DFT results

MgBaTe2O7 (space group Ama2)
functional: DFT-r2SCAN
energy above hull: 0.0 meV/atom
cohesive energy: 4.52 eV/atom
density: 5.63 g/cm³
formation energy with spin-orbit coupling: -1.946 eV/atom

lutetium trichloride (space group R-3)
functional: r²SCAN+rVV10
energy above hull: 0.0 meV/atom
cohesive energy: 4.75 eV/atom
density: 4.16 g/cm³
experiment: LuCl3 (monoclinic, C2/m): density 3.98 g/cm³ (298 K, X-ray density)

SnBa3Te4 (space group P4/mmm)
functional: r²SCAN+rVV10
energy above hull: 59 meV/atom
cohesive energy: 4.12 eV/atom
density: 5.32 g/cm³
formation energy with spin-orbit coupling: -1.589 eV/atom

LiPb2NiO6 (space group P1)
functional: r²SCAN+U
energy above hull: 33 meV/atom
density: 8.26 g/cm³
formation energy with spin-orbit coupling: -1.165 eV/atom

Ba2SrSb2 (space group P21/c)
functional: r²SCAN+rVV10
energy above hull: 50 meV/atom
cohesive energy: 3.63 eV/atom
density: 4.61 g/cm³
formation energy with spin-orbit coupling: -1.237 eV/atom

C8H12N2O2 (space group P2_1/c)
functional: r²SCAN+rVV10
energy above hull: 277 meV/atom
cohesive energy: 4.52 eV/atom
density: 1.45 g/cm³

TiAlCsO4 (space group Imm2)
functional: DFT-r2SCAN
energy above hull: 13 meV/atom
cohesive energy: 5.96 eV/atom
density: 3.50 g/cm³

Cu3DyPb2Sr2O8 (space group P4/mmm)
functional: DFT-r2SCAN
remark: 4f levels left out
energy above hull: 13 meV/atom
density: 7.80 g/cm³
net moment without 4f moments: 0.00 μB per formula unit
formation energy with spin-orbit coupling: -1.904 eV/atom

CdCu2BaF8 (space group I422)
functional: r²SCAN+U
energy above hull: 35 meV/atom
density: 5.19 g/cm³

SrTeO4 (space group C2/c)
functional: DFT-r2SCAN
energy above hull: 80 meV/atom
cohesive energy: 4.45 eV/atom
density: 5.39 g/cm³
formation energy with spin-orbit coupling: -1.871 eV/atom

ScRbP2S6 (space group Fdd2)
functional: r²SCAN+rVV10
energy above hull: 11 meV/atom
cohesive energy: 4.09 eV/atom
density: 2.22 g/cm³

Pr6N3S4Cl (space group Pnma)
functional: DFT-r2SCAN
remark: 4f levels left out
energy above hull: 54 meV/atom
density: 5.39 g/cm³

Pa2MnZnO8 (space group C2)
functional: DFT-r2SCAN
energy above hull: 63 meV/atom
cohesive energy: 6.32 eV/atom
density: 8.39 g/cm³
formation energy with spin-orbit coupling: -2.989 eV/atom

C12H14CuN4O5 (space group C2)
functional: r²SCAN+rVV10
energy above hull: 169 meV/atom
cohesive energy: 4.89 eV/atom
density: 1.81 g/cm³

Cu2CeSr2S5 (space group C2/m)
functional: DFT-r2SCAN
energy above hull: 0.0 meV/atom
cohesive energy: 4.74 eV/atom
density: 4.57 g/cm³

RhAgCl4 (space group C2/m)
functional: r²SCAN+rVV10
energy above hull: 41 meV/atom
cohesive energy: 3.18 eV/atom
density: 4.49 g/cm³

La2GeB2O8 (space group Pbcn)
functional: DFT-r2SCAN
energy above hull: 2 meV/atom
cohesive energy: 6.60 eV/atom
density: 5.43 g/cm³

MnNa4N3 (space group C2/c)
functional: DFT-r2SCAN
energy above hull: 0.0 meV/atom
cohesive energy: 3.03 eV/atom
density: 2.62 g/cm³

Bi2TiO5 (space group Pnma)
functional: DFT-r2SCAN
energy above hull: 37 meV/atom
cohesive energy: 4.98 eV/atom
density: 7.41 g/cm³
formation energy with spin-orbit coupling: -1.923 eV/atom

PdCaO3 (space group Pnma)
functional: DFT-r2SCAN
energy above hull: 41 meV/atom
cohesive energy: 4.59 eV/atom
density: 5.65 g/cm³

Cd2Cs2S3 (space group C2/m)
functional: r²SCAN+rVV10
energy above hull: 29 meV/atom
cohesive energy: 3.02 eV/atom
density: 4.52 g/cm³

CeVO4 (space group I41/amd)
functional: r²SCAN+U
energy above hull: 0.0 meV/atom
density: 4.76 g/cm³
experiment: density 4.76 g/cm³ (kusuite, tetragonal)

CmI2Br (space group C2/m)
functional: r²SCAN+rVV10
energy above hull: 34 meV/atom
cohesive energy: 3.81 eV/atom
density: 5.71 g/cm³
net moment: 0.00 μB per formula unit
formation energy with spin-orbit coupling: -1.646 eV/atom

C11H14ClNO (space group P-1)
functional: r²SCAN+rVV10
energy above hull: 166 meV/atom
cohesive energy: 4.71 eV/atom
density: 1.41 g/cm³